DFT results

## CeH2I3 (space group #2)
r2SCAN+rVV10 results
ΔE_hull: 75 meV per atom
cohesive energy: 3.27 eV/atom
crystal density: 3.97 g/cc
ΔEf with SOC: -1.024 eV/atom

## InPSe3S (space group #1)
hybrid DFT (HSE06) results
computed direct band gap: 2.88 eV
bandgap calculated with spin–orbit coupling (SOC): 2.54 eV

## Ba4Ir2O9 (space group P-3m1)
DFT (r2SCAN) results
magnetization: 0.20 T
spin polarization at EF: -100 %

## Al4NP2As (space group Pm)
TPSSh results
computed Eg: 0.44 eV

## Y4TlS2 (space group Cmcm)
r2SCAN+rVV10 results
average volume per atom: 24.8 Å^3/atom

## Li3(TeO3)(OH) (space group P21/m), holes
HSE06+SOC results
Seebeck coefficient at 300 K and a carrier concentration of 1e+18 cm⁻³: 640 uV/K
Seebeck coefficient at 300 K and a carrier concentration of 1e+19 cm⁻³: 442 uV/K
Seebeck coefficient at 300 K and a carrier concentration of 1e+20 cm⁻³: 249 uV/K
Seebeck coefficient at 300 K and a carrier concentration of 1e+21 cm⁻³: 90 uV/K

## GaZnTi (space group #187), neutral Ga-on-Zn antisite, supercell of 36 atoms
SOGGA results
electronic density of states near the Fermi level (within about 0.4 eV): 0.487 states/eV per atom

## amorphous Si27B18C30N25 (density 2.286 g/cm³)
r2SCAN+rVV10 results
remark: a learned potential made the glass
modulus of elasticity: 185.495 GPa
bond length (mean): 1.726 Å
E_form: -0.193 eV/atom
pressure: -6.117 GPa

## GaAlNP (space group #1), +1.5% [100] uniaxial strain
DFT-PBEsol results
lowest Γ-point phonon frequency excluding acoustic modes (imaginary reported as negative): 106.0 cm^-1

## Mo2KO2Cl6 (space group #12)
r2SCAN+U+rVV10 results
magnetization M: 0.00 Bohr magnetons per atom

## CdMgS2 (space group #8), electron transport
r2SCAN+SOC results
Seebeck coefficient at 900 K and a carrier concentration of 1e+18 cm⁻³: -457 uV/K
Seebeck coefficient at 900 K and a carrier concentration of 1e+19 cm⁻³: -263 uV/K
Seebeck coefficient at 900 K and a carrier concentration of 1e+20 cm⁻³: -102 uV/K

## Hf2S3Se (space group #6)
RPA@r2SCAN results
heat of formation: -1.74 eV/atom